DFT results

* C16H13Cl3N2O3S (P-1): r2SCAN+rVV10 E above hull 282 meV/atom, cohesive energy (E_coh) 4.92 eV/atom, crystallographic density D_x 1.68 g/cm³